Q: What does r2SCAN+U give for MgMn$_{2}$(PO$_{4}$)$_{2}$ [P$\bar{1}$] (at 300 K)?
A: The lattice thermal conductivity within one 100 nm grain (a) is 3.4 W/(m K), the lattice thermal conductivity within one 100 nm grain (b) is 3.3 W/(m K) and the lattice thermal conductivity within one 100 nm grain (c) is 2.8 W/(m K).

Task: estimate the DFT (r2SCAN) result for CmCl$_{3}$ [P6$_{3}$/m] (at 300 K).
Answer: lattice thermal conductivity within one 100 nm grain (a) 1.2 W/(m K), lattice thermal conductivity within one 100 nm grain (b) 1.2 W/(m K) and lattice thermal conductivity within one 100 nm grain (c) 2.1 W/(m K)

Task: estimate the DFT (r2SCAN) result for Cu$_{2}$MnHfS$_{4}$ [I$\bar{4}$2m] (at 300 K).
Answer: lattice thermal conductivity within one 100 nm grain (a) 2.0 W/(m K), lattice thermal conductivity within one 100 nm grain (b) 2.0 W/(m K) and lattice thermal conductivity within one 100 nm grain (c) 1.6 W/(m K)

Q: What does DFT (r2SCAN) give for Zn$_{2}$MnAl$_{3}$S$_{8}$ [R$\bar{3}$m] (at 600 K) (remark: metallic, and in good metals electrons carry most of the heat; the lattice part leaves out scattering by electrons, so may be too high)?
A: The lattice thermal conductivity within one 100 nm grain (a) is 3.0 W/(m K), the lattice thermal conductivity within one 100 nm grain (b) is 3.0 W/(m K) and the lattice thermal conductivity within one 100 nm grain (c) is 2.9 W/(m K).

Q: What does DFT (r2SCAN) give for Li8GeO6 [P63cm] (at 300 K)?
A: The lattice thermal conductivity within one 100 nm grain (a) is 5.2 W/(m K), the lattice thermal conductivity within one 100 nm grain (b) is 5.2 W/(m K) and the lattice thermal conductivity within one 100 nm grain (c) is 4.7 W/(m K).

Q: What does DFT (r2SCAN) give for Ba$_{3}$MgPt$_{2}$O$_{9}$ [P6$_{3}$/mmc] (at 600 K) (remark: metallic, and in good metals electrons carry most of the heat; the lattice part leaves out scattering by electrons, so may be too high)?
A: The lattice thermal conductivity within one 100 nm grain (a) is 1.4 W/(m K), the lattice thermal conductivity within one 100 nm grain (b) is 1.4 W/(m K) and the lattice thermal conductivity within one 100 nm grain (c) is 1.5 W/(m K).

Q: What does r2SCAN+rVV10 give for Ga$_{2}$Te$_{2}$S [Cc] (at 300 K)?
A: The lattice thermal conductivity within one 100 nm grain (a) is 1.2 W/(m K), the lattice thermal conductivity within one 100 nm grain (b) is 1.0 W/(m K) and the lattice thermal conductivity within one 100 nm grain (c) is 1.7 W/(m K).

Task: estimate the r2SCAN+U result for CoSb2O6 [P-31m] (at 300 K).
Answer: lattice thermal conductivity within one 100 nm grain (a) 8.1 W/(m K), lattice thermal conductivity within one 100 nm grain (b) 8.1 W/(m K) and lattice thermal conductivity within one 100 nm grain (c) 6.1 W/(m K)

Task: estimate the DFT (r2SCAN) result for Li2MnSnS4 [Pna21] (at 300 K).
Answer: lattice thermal conductivity within one 100 nm grain (a) 2.4 W/(m K), lattice thermal conductivity within one 100 nm grain (b) 2.8 W/(m K) and lattice thermal conductivity within one 100 nm grain (c) 3.8 W/(m K)

Q: What does r2SCAN+U give for CoInGaO4 [Imma] (at 300 K)?
A: The lattice thermal conductivity within one 100 nm grain (a) is 8.8 W/(m K), the lattice thermal conductivity within one 100 nm grain (b) is 9.9 W/(m K) and the lattice thermal conductivity within one 100 nm grain (c) is 8.1 W/(m K).

Task: estimate the DFT (r2SCAN) result for HfSnO4 [Cmmm] (at 600 K).
Answer: lattice thermal conductivity within one 100 nm grain (a) 7.9 W/(m K), lattice thermal conductivity within one 100 nm grain (b) 7.7 W/(m K) and lattice thermal conductivity within one 100 nm grain (c) 14 W/(m K)

Q: What does r2SCAN+U give for lithium iron orthosilicate (Li$_{2}$FeSiO$_{4}$) [P2$_{1}$/c] (at 300 K)?
A: The lattice thermal conductivity within one 100 nm grain (a) is 5.9 W/(m K), the lattice thermal conductivity within one 100 nm grain (b) is 4.2 W/(m K) and the lattice thermal conductivity within one 100 nm grain (c) is 3.6 W/(m K).

Q: What does r2SCAN+U give for MnGa$_{4}$O$_{8}$ [C2/m] (at 600 K)?
A: The lattice thermal conductivity within one 100 nm grain (a) is 3.4 W/(m K), the lattice thermal conductivity within one 100 nm grain (b) is 9.3 W/(m K) and the lattice thermal conductivity within one 100 nm grain (c) is 4.2 W/(m K).

Task: estimate the r2SCAN+U result for Al4VO7 [Cmcm] (at 600 K).
Answer: lattice thermal conductivity within one 100 nm grain (a) 5.0 W/(m K), lattice thermal conductivity within one 100 nm grain (b) 5.0 W/(m K) and lattice thermal conductivity within one 100 nm grain (c) 7.8 W/(m K)

Q: What does r2SCAN+U give for NiAu$_{2}$GeO$_{4}$ [P2/m] (at 300 K)?
A: The lattice thermal conductivity within one 100 nm grain (a) is 10 W/(m K), the lattice thermal conductivity within one 100 nm grain (b) is 13 W/(m K) and the lattice thermal conductivity within one 100 nm grain (c) is 9.8 W/(m K).

Task: estimate the r2SCAN+rVV10 result for WMoTe2Se2 [P3m1] (at 600 K).
Answer: lattice thermal conductivity within one 100 nm grain (a) 9.5 W/(m K), lattice thermal conductivity within one 100 nm grain (b) 9.5 W/(m K) and lattice thermal conductivity within one 100 nm grain (c) 0.31 W/(m K)